Gd1 In1 Po2 (R-3m); HSE06 hybrid DFT; calculated least direct gap 0.15 eV
Ag1 N2 Na1 O6 (C2/c); r2SCAN meta-GGA; calculated least direct gap 2.59 eV